* Pd3V (P6_3/mmc): SevenNet-l3i5 (machine-learned potential) unit cell volume 118.5 Å³, number of formula units Z 2
* BaB2ZrO6 (R-3): PET-MAD-S 1.6 (machine-learned potential) volume of the conventional unit cell (hexagonal axes) 393.8 Å³, number of formula units Z 3
* AlCu2Ti (Fm-3m): PET-OMat-S (machine-learned potential) volume of the conventional unit cell (16 atoms) 217.9 Å³, volume per atom 13.62 Å³
* TlZn2RhSe4 (R-3m): r2SCAN cell volume V (hexagonal axes) 550.8 Å³, number of formula units Z 3
* ordered In0.25Al0.75Sb (R3m): LDA unit cell volume (hexagonal axes, 24 atoms) 711.8 Å³
* LiBeN (P63/mmc): r2SCAN+rVV10 unit cell volume (Z = 2) 45.90 Å³
* CoCu4S4 (I-42m): r2SCAN unit cell volume (Z = 2) 295.0 Å³, volume per atom 16.39 Å³
* tetragonal ZnP2: PET-OMat-S (machine-learned potential) unit cell volume (Z = 8) 485.1 Å³, volume per atom 20.21 Å³
* CuTiMg2 (I4/mmm): r2SCAN volume of the unit cell (16 atoms) 279.8 Å³
* AlAgSeTe (I2_12_12_1): PET-OMat-S (machine-learned potential) volume of the conventional unit cell (Z = 4) 453.5 Å³, volume per atom 28.34 Å³
* VNb3ScMgN6 (P6_322): PBEsol conventional cell volume 241.0 Å³, number of atoms in the cell 24
* TaCoIr (Cmmm): PBEsol unit-cell volume 164.5 Å³, number of formula units Z 4
* Ga3ZnCa6 (P2_1/m): r2SCAN unit cell volume (Z = 2) 535.2 Å³, volume per atom 26.76 Å³
* AlNaK2O3 (P-1): r2SCAN unit-cell volume 214.1 Å³, number of atoms in the cell 14
* YKF4 (P4/mmm): PBEsol unit cell volume 89.79 Å³, number of formula units Z 1, volume per atom 14.96 Å³
* Ti2Pb3O7 (Pmm2): r2SCAN+rVV10 cell volume 335.0 Å³, number of formula units Z 2, volume per atom 13.96 Å³
* PbZnCa (P6_3mc): r2SCAN unit cell volume (Z = 2) 148.7 Å³, volume per atom 24.79 Å³
* RbKPtC2 (P3m1): r2SCANh cell volume (5 atoms) 125.2 Å³
* SnBa4Si3Ge4 (P1): PET-OMat-S (machine-learned potential) cell volume V 344.2 Å³, number of formula units Z 1
* SnCdAg2Se2S2 (Pc): r2SCAN+rVV10 conventional cell volume (16 atoms) 412.8 Å³, volume per atom 25.80 Å³
* antiperovskite AuK3O: PBEsol unit cell volume 141.0 Å³, number of atoms in the cell 5
* ScMg2CaSrLiN4 (P2_1/m): r2SCAN volume of the conventional unit cell (20 atoms) 272.2 Å³, volume per atom 13.61 Å³
* Mg3FeO4 (Pm-3m): mBEEF (remark: not the ground state) conventional cell volume 75.64 Å³, number of formula units Z 1
* Sc8PdCu2 (C2/m): r2SCAN volume of the unit cell (22 atoms) 453.0 Å³